{"compound": "Zn2TeSe", "space_group": "P-4m2", "system": "electrons", "method": "PBEsol on HSE06 bands+SOC", "density of states mass of all valleys at 300 K [m_e]": 0.14, "effective density of states at 300 K [×10¹⁹ per cm³]": 0.13, "modelled Seebeck coefficient at 1e18 per cm3 at 300 K [μV/K]": -220, "modelled highest power factor at 300 K [μW/(cm K²)]": 7.0, "electronic permittivity": 6.90, "static permittivity": 9.7}
{"compound": "MgO2", "space_group": "Pa-3", "system": "holes", "method": "PBEsol on HSE06 bands", "remark": "The power factor isn't converged with the carriers' mesh of wavevectors; At their thermal speed the carriers would travel less than 0.5 nm between collisions, so transport in bands, which the calculation assumes, doesn't hold", "density of states mass of all valleys at 300 K [m_e]": 8.7, "effective density of states at 300 K [×10¹⁹ per cm³]": 65, "modelled Seebeck coefficient at 1e18 per cm3 at 300 K [μV/K]": 710, "modelled highest power factor at 300 K [μW/(cm K²)]": 7.7, "electronic permittivity": 2.70, "static permittivity": 6.2}